DFT results

Q: What does r²SCAN give for YMn2GeSi (space group I4mm)?
A: The maximum local magnetic moment is 3.36 μ_B, the saturation magnetic polarisation J_s is 0.00 T, the absolute spin polarisation at the Fermi level is 0.00 % and the magnetic energy difference ΔE = E_other − E_FM (lowest-energy other order) is -44 meV per magnetic atom.

Task: estimate the r2SCAN+D3(BJ) result for CSe2 (space group Pnma, orthorhombic) (at 4 GPa).
Answer: volume 22.6 Å³/atom

Task: estimate the r²SCAN result for RuTi2 (space group Cmcm, orthorhombic).
Answer: optical dielectric constant (real part, 633 nm) 11 and dielectric loss factor ε″ at 633 nm wavelength 29

Q: What does r²SCAN give for Sn4Se3Te (space group Cmmm) (-1.2% biaxial strain in the (010) plane)?
A: The maximum first-shell bond length around selenium is 3.060 Å and the lattice strain Δd/d_0 of the (010) planes is 0.164 %.

Q: What does r²SCAN give for Rh2Sb (space group Pnma, orthorhombic)?
A: The computed electronic band gap is 0.00 eV.

Task: estimate the r²SCAN result for amorphous Si0.53B0.3Al0.17O1.77 (remark: a learned potential made the glass).
Answer: low-frequency dielectric constant 4.003

Task: estimate the r2SCAN+rVV10 result for Bi12Ni4Sr (space group Im-3, cubic).
Answer: intraband plasma frequency 3.63 eV, √⟨v_F²⟩ 4.86 ×10⁵ m/s and ρλ 20.0 ×10⁻¹⁶ Ω m²

Task: estimate the r²SCAN result for Ag2Si2Sr (space group I4/mmm, tetragonal).
Answer: plasma frequency 5.4 eV, root-mean-square Fermi velocity 0.90 ×10⁶ m/s, Fermi-level density of states g(E_F) summed over spin 0.28 per eV per atom, electron-phonon coupling strength 0.26, electron–phonon transport coupling constant λ_tr 0.26 and phonon energy ħω where cumulative λ_tr(ω) reaches λ_tr/2 16 meV

Task: estimate the r²SCAN result for the (010) surface of Ba2InPbP (space group P21/m) (7.1 Å film).
Answer: electronic DOS in a window of about ±0.2 eV centered on the Fermi energy 0.806 states/eV per atom

Task: estimate the r²SCAN result for GeS2Y3 (space group P-3m1, trigonal).
Answer: enthalpy of formation -1.88 eV atom⁻¹

Task: estimate the r2SCAN+rVV10 result for C2/c Nb2O5(100) on I-42d AgAlTe2(101).
Answer: work per unit area to separate the interface into two free surfaces 0.59 J m⁻², minimum distance across the interface d_min 1.73 Å and interface dipole -0.53 eV

Task: estimate the r²SCAN result for Mg3N6TaTi2 (space group C2/m, monoclinic).
Answer: ε_2 at 3 eV excluding the intraband (Drude) term 12 and ε_2 at 5 eV excluding the intraband (Drude) term 5.1

Task: estimate the r²SCAN result for Pd8SSi (space group P-4, tetragonal).
Answer: enthalpy of formation -0.33 eV atom⁻¹

Q: What does r²SCAN give for ScZn2Zr (space group Cmcm, orthorhombic)?
A: The net magnetization is 0.00 Bohr magnetons per atom.

Task: estimate the SevenNet-l3i5 (machine-learned potential) result for GaInPt4Y2 (space group P-3m1, trigonal).
Answer: compression modulus 121 GPa

Q: What does r²SCAN give for Ba2Cu4Te4O11Cl4 (space group P-1)?
A: The minimum Te–O interatomic distance is 1.88 Å, the minimum Cu–O interatomic distance is 1.95 Å, the minimum Cu–Cl interatomic distance is 2.20 Å and the minimum Ba–O interatomic distance is 2.86 Å.

Task: estimate the r²SCAN result for AlIrO6Y (space group P-31c, trigonal).
Answer: rms vibrational amplitude of oxygen in the c direction at 298 K 0.080 Å and root-mean-square displacement of oxygen perpendicular to the c axis at 298 K 0.074 Å

Task: estimate the PBEsol result for a (0001) thin film of Ni2Sn3 (about 11 Å thick, with Co for the outermost Ni).
Answer: electronic DOS in a window of about ±0.2 eV centered on the Fermi energy 0.856 states/eV per atom and spin polarisation in the vicinity of the Fermi level -28.97 %

Q: What does r2SCAN+rVV10 give for tetragonal SrS2 (001) with a hexagonal PtSn (10-11) overlayer (remark: this method failed a lab check: work of separation)?
A: The work per unit area to separate the interface into two free surfaces is 1.79 J m⁻².

Q: What does r2SCAN shifted to the HSE06 gap give for Li2PbSSe3Si (space group Cm, monoclinic)?
A: The refractive index (589 nm, 60° from c) is 2.79, the refractive index n at 19° from [100] (λ = 589 nm) is 2.95 and the refractive index n_b at 589 nm is 3.08.

Task: estimate the r2SCAN+rVV10 result for the KPPdS4 (001) surface (space group P42/mnm, tetragonal) (terminated by half a layer of K, with S beneath).
Answer: surface energy per unit area 0.25 J m⁻²

Q: What does r²SCAN give for Fe0.56Hf0.18Si0.16Ta0.1 glass (remark: a learned potential made the glass)?
A: The harmonic lattice specific heat C_V at 100 K is 0.168 J/g·K, the harmonic lattice specific heat C_V at 150 K is 0.218 J/g·K, the harmonic lattice specific heat C_V at 200 K is 0.244 J/g·K, the harmonic lattice specific heat C_V at 250 K is 0.258 J/g·K, the harmonic lattice specific heat C_V at 300 K is 0.267 J/g·K and the harmonic lattice specific heat C_V at 400 K is 0.276 J/g·K.

Q: What does PBEsol give for RbScO2 (space group P63/mmc) (at 6 GPa)?
A: The softest optical mode frequency at q = 0 (negative if unstable) is 78.62 1/cm.

Task: estimate the r²SCAN result for Ga4P3Sb (space group Amm2, orthorhombic) (remark: without LO-TO splitting).
Answer: highest Γ-point phonon frequency 360 1/cm